DFT results

Formula  Symmetry  Method  Distance to the convex hull [meV per atom]  Cohesive energy [eV per atom]  Electronic density of states at the Fermi level N(E_F) [per eV per atom]  Bare electronic specific heat coefficient γ [mJ/(mol K²)]  Mass density [g/cm³]
tetragonal Sr2In7Ge  #115  DFT (r2SCAN)  48  2.79  0.21  4.8  6.09
tetragonal Mn3Ni9Ga4  #123  DFT (r2SCAN)  7  4.29  0.37  13.9  8.58